According to r2SCAN meta-GGA, Au4MgCa (C2/m) has a formation energy of -0.57 eV/atom.
According to SevenNet-l3i5 (machine-learned potential), Zn4Cu3Ti (P4/mmm) (remark: doubtful: it relaxed to a cell whose proportions differ from the given one's by over 8%) has a shear modulus (Hill average) of 26.83 GPa, a Young's modulus (Hill average) of 74.71 GPa, an elastic constant C11 of 142.7 GPa, an elastic constant C12 of 94.67 GPa, an elastic constant C13 of 108.4 GPa and an elastic constant C33 of 130.3 GPa.
According to r2SCAN meta-GGA, Ba3P3N7 (P2/c) has a vibrational free energy (50 K) of 86 meV/atom, a vibrational free energy (100 K) of 84 meV/atom, a vibrational free energy (200 K) of 75 meV/atom, a vibrational free energy (298 K) of 59 meV/atom, a vibrational free energy (600 K) of -21 meV/atom and a vibrational free energy (1000 K) of -179 meV/atom.
According to r2SCAN meta-GGA, SnPt2Si (Pmmn) has a mean Bader charge (Pt) of -1.02 e, a mean Bader charge (Sn) of 0.84 e and a mean Bader charge (Si) of 1.19 e.
At the r2SCAN with the gap of HSE06, with independent particles level, CaCuO2 (P4/mmm) shows a film's extinction coefficient k at 248 nm of 0.69 and a film's refractive index n at 248 nm of 1.79.
At the r2SCAN meta-GGA level, AlCuNiHf (P-6m2) shows a field gradient Vzz (Ni) of -0.60 ×10²¹ V/m², a field gradient's asymmetry (Ni) of 0.00, a quadrupole coupling size (Ni) of 2.34 MHz, a highest NQR line (Ni) of 1.17 MHz, a field gradient Vzz (Cu) of -0.31 ×10²¹ V/m² and a field gradient's asymmetry (Cu) of 0.00.
At the r2SCAN meta-GGA level, Mg3MnTa2N6 (C2/m) shows a sizes of spin moments (with spin-orbit coupling, Mn) of 3.95 μB.
At the r2SCAN shifted to the HSE06 gap level, CrMgCa2N4 (Pmn21) shows a computed onset above band gap of 0.17 eV, an onset of direct absorption at 10 per μm of 3.01 eV, a direct absorption at 589 nm of 0.00 per μm and an efficiency of an ideal solar cell 0.5 μm thick by direct absorption of 7.0 %.
According to HSE06 hybrid DFT, Co4Fe4SiGe3 (Cc) (remark: doubtful: it includes the strain energy of another functional's geometry) has an energy relative to the Pm order of -5.301 meV/atom.
According to r2SCAN shifted to the HSE06 gap, Ga2MnPoO8 (Cmmm) has a refractive index at long wavelengths of 2.50, an electronic permittivity of 6.24, a refractive index at 589 nm of 2.76, a birefringence at long wavelengths of 0.234, a birefringence at 589 nm of 0.238 and an onset of direct absorption at 1 per μm of 1.77 eV.
According to HSE06 hybrid DFT, La2SrTe4 (I-42d) has a volume of 33.1 Å³/atom.
At the r2SCAN+rVV10 level, Co(0001) on ZrO2(−111) (baddeleyite structure) (remark: this method failed a lab check: a work of adhesion's change between two substrates) shows a work of separation of 1.41 J/m², a work of adhesion (at most twice the metal's surface energy) of 1.41 J/m² and a contact angle of 117 degrees. Experimentally, Co on ZrO2 has a work of adhesion of 0.95 J/m² (liquid metal).
At the r2SCAN meta-GGA level, Cu2La2Sr (P4/mbm) shows a volume of 28.6 Å³/atom.
At the r2SCAN meta-GGA level, Al9Zn4Sc11 (Cmmm) shows a magnetic moment of 0.01 μB/atom.
According to r2SCAN+rVV10, MgAl2C2(0001) (P-3m1) on top of BaSiO3(001) (P212121) has a work of separation of 0.85 J/m², a shortest distance across of 1.90 Å and an interface dipole of 1.96 eV.
At the r2SCAN meta-GGA level, interstitial S in Ti4Ta2C5 (C2/m) shows a binding energy of one added S atom of 0.78 eV, a volume that one added S atom takes up of 11.0 Å³ and a change of the cell's net moment with one S atom added of 0.00 μB.
According to r2SCAN+rVV10, paired Ga-on-Pd and Pd-on-Ga antisites in GaPdCa2 (R3m) (charge: 0) has an energy to exchange two nearby atoms of 0.37 eV.
According to r2SCAN meta-GGA, In2AgBa4 (I4/mmm) has a mean Bader basin volume (Ba) of 35.4 Å³, a mean Bader basin volume (Ag) of 46.7 Å³ and a mean Bader basin volume (In) of 54.0 Å³.
At the r2SCAN+U+rVV10 level, the (001) surface of CuV(PO4)2 (P-1) (remark: may be polar) shows a surface energy of 1.31 J/m2.
According to DFT (PBEsol), GaAg2YSi (Cmcm) has a volume of 18.4 Å³/atom.
At the r2SCAN meta-GGA level, ZnPd4Y5 (P4/mmm) shows a formation energy of -0.79 eV/atom.
At the DFT (PBEsol) level, BaSrB2Se5 (P1) (remark: without LO-TO splitting) shows a highest zone-center phonon of 798 cm-1.
According to r2SCAN+rVV10, Rb2ReBr4F2 (C2/m) has an energy above hull of 42 meV/atom, a cohesive energy of 3.64 eV/atom, a density of 4.73 g/cm³ and a formation energy with spin-orbit coupling of -1.701 eV/atom.
According to r2SCAN meta-GGA, CoZr4P (P4/mcc) has an interband ε2 (3 eV) of 16 and an interband ε2 (5 eV) of 9.5.